Rb₂RaTa₂O₇ in I4/mmm, No. 139
functional: DFT (r2SCAN)
DOS effective mass m_d* of the conduction band: 1.2 mₑ
effective conduction band density of states (300 K): 3.5e+19 per cm³
energy separation to the next conduction band: 0.04 eV
m_h*: 2.8 mₑ
effective hole mass for density of states calculations: 5.4 mₑ
effective density of states for holes at T = 300 K: 3.1e+20 per cm³

HgZn2Te3 in I-4m2
functional: DFT (PBEsol)
shear modulus (VRH average): 20.08 GPa
Hill-averaged Young's modulus: 52.87 GPa
elastic tensor component C11: 79.30 GPa
elastic tensor component C12: 24.82 GPa

HfAuCu₄ in F4̄3m, No. 216, at 2 gigapascals
functional: PET-OMat-S (machine-learned potential)
lowest Γ-point phonon frequency excluding acoustic modes (imaginary reported as negative): 102.5 cm^-1

La₂Ni₃ in Cmcm, No. 63
functional: DFT (r2SCAN)
DOS at the Fermi level: 0.80 per eV per atom

GaAl₂P₂As in P3m1, No. 156, at 1.5 gigapascals
functional: DFT-LDA
calculated direct band gap: 1.506 eV

a-(Al₂O₃)₀.₇₈(P₂O₅)₀.₂₂
functional: r²SCAN+rVV10
remark: a learned potential made the glass; this method failed its lab check; its conductivities tend to be low
Allen–Feldman thermal conductivity κ_AF at T = 600 K: 1.36 W/m·K

K₂Zr(BO₃)₂ in R3̄m, No. 166, Zr_{K} center
functional: r²SCAN with HSE06 band edges
(0/-) level relative to the valence band maximum: 4.90 eV
(0/-) level's depth below the conduction band minimum: 0.40 eV

Ra4NiRe2O12 in R-3m
functional: r²SCAN+U
d_NN(Re–O): 1.83 Å
d_NN(Ni–O): 2.16 Å
d_NN(Ra–O): 2.86 Å

Rb₂As₂Se₃S in P1, No. 1
functional: r²SCAN+rVV10 shifted to the HSE06 gap
n at 589 nm along the indicatrix axis 30° from the crystallographic c axis: 2.16
index of refraction at 35° to the a-axis for a wavelength of 589 nm: 2.58
refractive index n at 13° from [010] (λ = 589 nm): 3.49

YIrGa in Pnma, No. 62
functional: DFT (r2SCAN)
average partial charge on yttrium by Bader partitioning: 1.71 e
average partial charge on iridium by Bader partitioning: -1.84 e
average partial charge on gallium by Bader partitioning: 0.13 e

La₂Zn₂InGa in P3m1, No. 156
functional: DFT (r2SCAN)
K_0: 62 GPa

Ag₂BeSiS₄ in I4̄, No. 82, conduction-band electrons
functional: r²SCAN with spin–orbit coupling
S at carrier concentration 1e+18 cm⁻³ and T = 900 K: -516 uV/K
S at carrier concentration 1e+19 cm⁻³ and T = 900 K: -324 uV/K
S at carrier concentration 1e+20 cm⁻³ and T = 900 K: -170 uV/K

LaPd₄Ag₂ in I4/mmm, No. 139
functional: DFT (r2SCAN)
worst-axis ρ_0λ: 19.2 ×10⁻¹⁶ Ω m²

BaSrCa2Se4 in P2/m, at 300 K
functional: r²SCAN+rVV10
phonon frequency below which 50% of the heat is carried: 52 cm^-1
phonon frequency below which 90% of the heat is carried: 114 cm^-1

tetragonal HfO₂, Ni_{Hf} center
functional: r²SCAN with HSE06 band edges
remark: further charges may be stable
(-/2-) level relative to the valence band maximum: 2.12 eV
(-/2-) level's depth below the conduction band minimum: 4.24 eV
(2-/3-) level relative to the valence band maximum: 4.58 eV
(2-/3-) level's depth below the conduction band minimum: 1.79 eV
(3-/4-) level relative to the valence band maximum: 4.96 eV
(3-/4-) level's depth below the conduction band minimum: 1.41 eV

Sr₃ZnPtO₆ in R3̄c, No. 167, Li_{Sr} center
functional: r²SCAN with HSE06 band edges
remark: further charges may be stable
full width at half maximum of the emission band at 300 K for electron capture at charge 0: 0.54 eV

RhTe₂–phosphorene monolayer interface
functional: r²SCAN+rVV10
rigid work of separation: 0.335 J m-2
vertical distance between the monolayer and the surface: 3.406 Å
contact work function: 5.159 eV
vacuum level with the sheet relative to that without it: -0.103 eV

TlCdTeCl in P3m1, No. 156
functional: r²SCAN+rVV10
distance to the convex hull: 63 meV per atom
cohesive energy: 2.68 eV/atom
theoretical density: 5.85 g/cm^3
formation energy with SOC: -0.758 eV/atom

Gd₆CoCl₁₀ in P1̄, No. 2
functional: r²SCAN+rVV10
bulk-to-shear modulus ratio: 1.79
longitudinal elastic wave velocity (v_l): 2.89 km s⁻¹
shear-wave speed c_s: 1.63 km s⁻¹
average sound velocity: 1.82 km s⁻¹
Debye temperature: 179 K
κ_L,min: 0.38 W/m·K

Ti₃TaMo₈ in Immm, No. 71
functional: DFT (r2SCAN)
worst-axis ρ_0λ: 15.2 ×10⁻¹⁶ Ω m²

Ir contact to BP(001)
functional: r²SCAN with HSE06 band edges
remark: this method failed a lab check: a barrier's change between two contacts on one III–V crystal; this method failed a lab check: a barrier's change between two nitrides or other such compounds on Si or Ge
Schottky barrier Φ_n: 1.18 eV
Schottky barrier Φ_p: 0.767 eV

In₂Al₅Sb₆As in R3m, No. 160, (0001) biaxial strain, ε = -3%
functional: hybrid DFT (HSE06)
calculated direct band gap: 0.636 eV
energy relative to the unstrained structure: 20.90 meV per atom
⟨σ_∥⟩ (tension positive): -3.858 GPa

K2NiF4-type Rb₂CdCl₄, (001) surface
functional: r²SCAN+rVV10
VBM depth below vacuum: 6.39 eV

Nb₂VRh in Ama2, No. 40
functional: DFT (r2SCAN)
DOS at the Fermi level: 0.59 per eV per atom